DFT results

NiGe4 (space group P3_121) by SevenNet-0 (machine-learned potential) -> unit cell volume (Z = 3) 259.0 Å³